Simulation summary

- Al5NAs2Sb2 in R3m: rVV10 cell volume V (hexagonal axes) 708.8 Å³, number of formula units Z 3, volume per atom 23.63 Å³
- CdMg3Ba4 in No. 123: AM05 cell volume V 310.9 Å³, number of formula units Z 1
- InAuY in No. 189: DFT (r2SCAN) cell volume V (9 atoms) 205.0 Å³
- PbMgTa2O6 in R3: DFT-PBEsol cell volume V (hexagonal axes) 368.7 Å³, number of atoms in the cell 30, volume per atom 12.29 Å³
- Hg2Cd2SeTe3 in No. 42: hybrid DFT (HSE06) cell volume V (32 atoms) 1080 Å³
- wurtzite beryllium oxide: MS1 cell volume V (Z = 2) 27.56 Å³
- Ga4CrNaO8 in No. 53: PBE+U cell volume V (28 atoms) 302.4 Å³
- AlSc4N5 in No. 139: DFT (r2SCAN) cell volume V 218.6 Å³, number of formula units Z 2, volume per atom 10.93 Å³